Computed values

When TlGaMo2O8 in P-3m1 is calculated with r2SCAN meta-GGA, the unit-cell volume (Z = 1) is 203.5 Å³ and the volume per atom is 16.96 Å³.
We ran DFT (PBE) on KNi2P2 in I4/mmm and found that its cell volume (10 atoms) is 189.7 Å³.
We ran r2SCAN meta-GGA on Ta5Nb in R-3m and found that its volume of the conventional unit cell (hexagonal axes) is 334.0 Å³ and its number of formula units Z is 3.
We ran r2SCAN meta-GGA on Y5Si4 in Pnma and found that its unit cell volume (Z = 4) is 841.0 Å³ and its volume per atom is 23.36 Å³.